We ran r2SCAN+rVV10 with HSE06 band edges on cubic Ba2MgWO6(110) on cubic SrTiO3(110), coincidence cell 2 and found that its valence band offset (Ba2MgWO6 relative to SrTiO3) is -0.521 eV and its conduction band offset (Ba2MgWO6 relative to SrTiO3) is 0.433 eV. We ran r2SCAN+rVV10 on Cmce FeSi2(110) on I4/mcm SrS2(100) and found that its ideal work of separation (W_sep) is 1.44 J m⁻², its closest atomic contact across the interface is 2.11 angstrom and its interface dipole potential is 1.01 eV. When Zn4AgPt15 (P4/mmm) is calculated with r2SCAN, the unscreened Drude plasma frequency ħω_p is 5.37 eV, the minimum unscreened ħω_p over polarizations is 5.09 eV, the −Re(ε)/Im(ε) at a wavelength of 633 nm is 0.51, the solar absorptivity of the opaque material is 28 %, the daylight transmission at 10 nm thickness is 19 % and the hyperbolic bandwidth is 0.00 eV. When TaEuSr2O6 (R-3) is calculated with r2SCAN, the magnitude of the Eu spin magnetic moment with spin-orbit coupling is 5.89 μB and the total spin mag. moment incl. SO coupling is 5.98 μB per formula unit. We ran r2SCAN on Sc6As5Te (C2/m) and found that its 3d-projected electron count per Sc site in the occupied bands is 1.8, its 4s-projected electron count per As site in the occupied bands is 1.6, its barycentre of the filled part of the As 4s band referenced to the Fermi energy is -11.17 eV, its 4p-projected electron count per As site in the occupied bands is 4.1, its barycentre of the filled part of the As 4p band referenced to the Fermi energy is -3.08 eV and its 5s-projected electron count per Te site in the occupied bands is 1.7. We ran r2SCAN with HSE06 band edges on P_O in cubic yttrium(III) oxide (Ia-3) (growth conditions giving the lowest defect formation energy) (remark: further charges may be stable) and found that its defect formation energy with E_F halfway between the VBM and CBM is 2.84 eV. We ran r2SCAN on Al2Cu2Sr (I4/mmm) and found that its worst-axis ρ_0λ is 16.4 ×10⁻¹⁶ Ω m². We ran r2SCAN on PtCaSi3 (I4mm) and found that its worst-axis ρ_0λ is 19.3 ×10⁻¹⁶ Ω m².